1. La2TiZnSb2O2 (P-4m2): HSE theoretical band gap Eg 0.00 eV
2. Cs3TlHg2Br8 (P-3m1): r²SCAN+rVV10 theoretical band gap Eg 2.00 eV
3. TlInCl6 (C2), -3.6% biaxial strain in the (001) plane, other dimensions held: mBEEF theoretical band gap Eg 3.07 eV
4. NbRu3 (Pmm2), on the lattice of MoRu3: HISS theoretical band gap Eg 0.00 eV [observed: unstrained NbRu3 (phase not stated): band gap 0 eV (a metal, no gap)]
5. MnP-type NiSi (Pnma), +2% biaxial strain in the (100) plane: HSE03 theoretical band gap Eg 0.00 eV [observed: unstrained NiSi (Pnma): band gap 0 eV (metallic, no gap)]
6. Sr2Eu2Sb2O (I4/mmm): HSE theoretical band gap Eg 0.61 eV
7. ZrS3 (P2_1/m), +2.25% shear strain between [001] and [010]: DD-RSH-CAM theoretical band gap Eg 2.17 eV [observed: unstrained ZrS3 (monoclinic, P21/m): optical gap 2.17 eV (single crystal, optical transmission)]
8. CaZn2P2 (P-3m1), -3% biaxial strain in the (0001) plane: HSE06@PBE theoretical band gap Eg 1.62 eV
9. Na3WO3F3 (R3): HSE theoretical band gap Eg 6.27 eV
10. RbTlPbBr6 (P312): HSE theoretical band gap Eg 2.13 eV
11. KU2Te6 (Immm), +0.75% uniaxial strain along [001]: LDA theoretical band gap Eg 0.00 eV
12. RbBr2 (C2/m): WC theoretical band gap Eg 2.27 eV
13. La4AuBr5 (C2/m): HSE theoretical band gap Eg 0.00 eV
14. NiAs-type NiBi: r²SCAN theoretical band gap Eg 0.00 eV [observed: band gap 0 eV (B8_1, a metal, no gap)]
15. Y4CuAuZn2 (Pmm2), on the lattice of Y4CdAuZn2: HSE theoretical band gap Eg 0.00 eV
16. CuNiCr4Se8 (F-43m): HSE theoretical band gap Eg 0.00 eV